Calculated properties

With r²SCAN+rVV10, we obtain for rhombohedral BaHfCl₆ (barium hafnium chloride) [R3̄] a maximum zone-center phonon frequency without the nonanalytic correction of 336 cm^-1, a frequency of the most intense Raman mode in the 120–400 cm⁻¹ range of 174 cm^-1, a scattering efficiency S of the strongest band at Raman shifts from 120 to 400 cm⁻¹ of 160.7 10⁻⁹ per cm and steradian, a total Raman scattering efficiency in the 120–400 cm⁻¹ range (excluding LO modes) of 318.1 10⁻⁹ per cm and steradian and a fraction of the full spectrum's integrated Raman intensity due to the strongest line from 120 to 400 cm⁻¹ of 48 %.